Calculations on alpha-OsP4 with PET-OMAD-S (machine-learned potential) yield a cell volume (10 atoms) of 152.7 Å³.
Calculations on hexagonal Cu4Zr3SiGe (P-6) with DFT-PBEsol yield a conventional cell volume (9 atoms) of 137.8 Å³.
With r²SCAN+U, we obtain for Cs6Fe9O16 (R32) a unit cell volume (hexagonal axes) of 1674 Å³ and a number of atoms in the cell of 93.
With PET-OMat-S (machine-learned potential), we obtain for orthorhombic AuCoCu2P2 (Pmn2_1) a volume of the unit cell of 171.9 Å³ and a number of atoms in the cell of 12.